Simulation summary

[DFT-r2SCAN] Ti4GeSi3 (space group P21/m), (100) surface, ending in Ti2Si2 over GeSi: tensile surface stress averaged over directions = 1.3 N/m
[DFT-r2SCAN] Rh2YbGe2(103) (space group I4/mmm, #139), Rh-terminated, with Ge beneath: tensile surface stress averaged over directions = -0.1 N/m
[r²SCAN+rVV10] MnNa6Te4(10-10) (space group P6_3mc, #186), Na-terminated, with 2 Na beneath: tensile surface stress averaged over directions = -0.2 N/m
[DFT-r2SCAN] SnMgF4(001) (space group P-1, #2), Sn-terminated, with 2 F beneath: tensile surface stress averaged over directions = 0.1 N/m